Within DFT-r2SCAN, the (111) face of cubic YCu$_{3}$O$_{4}$ (Pm$\bar{3}$n) (top layer Y, then Cu$_{3}$O$_{4}$ and, on the other side, top layer Cu$_{3}$O$_{4}$, then Y) is found to have an avg. surface energy γ$_{s}$ of 1.10 J/m^2 and an average tensile surface stress (τ$_{11}$ + τ$_{22}$)/2 of 2.1 N/m. tetragonal Zr$_{4}$Zn$_{3}$Al (P4/mmm) was studied in DFT-PBEsol, where its bulk modulus B equals 112 GPa.